RbPt(PO<sub>4</sub>)<sub>2</sub> (P-3) by DFT-r2SCAN → energy above the convex hull 45 meV atom⁻¹, cohesive energy per atom 4.79 eV per atom, total density of states (TDOS) at E<sub>F</sub> 0.26 per eV per atom, unrenormalised electronic heat capacity coefficient 7.3 mJ/(mol K²), theoretical density 4.54 g/cm^3, energy of formation including the spin-orbit interaction -1.805 eV per atom
Sc<sub>5</sub>Al<sub>3</sub>C<sub>4</sub> (P4/mbm) by DFT-r2SCAN → energy above the convex hull 0.0 meV atom⁻¹, cohesive energy per atom 5.76 eV per atom, total density of states (TDOS) at E<sub>F</sub> 0.28 per eV per atom, unrenormalised electronic heat capacity coefficient 7.8 mJ/(mol K²), theoretical density 3.36 g/cm^3
InRu<sub>2</sub>O<sub>6</sub> (P-3m1) by DFT-r2SCAN → energy above the convex hull 78 meV atom⁻¹, cohesive energy per atom 4.79 eV per atom, total density of states (TDOS) at E<sub>F</sub> 0.31 per eV per atom, unrenormalised electronic heat capacity coefficient 6.57 mJ/(mol K²), theoretical density 6.32 g/cm^3
Sr<sub>6</sub>CuZn (Amm2) by DFT-r2SCAN → energy above the convex hull 58 meV atom⁻¹, cohesive energy per atom 2.03 eV per atom, total density of states (TDOS) at E<sub>F</sub> 0.91 per eV per atom, unrenormalised electronic heat capacity coefficient 17.20 mJ/(mol K²), theoretical density 2.96 g/cm^3